PtLaSi₂ (100) (Cmcm) by r2SCAN → surface energy 1.4 J/m²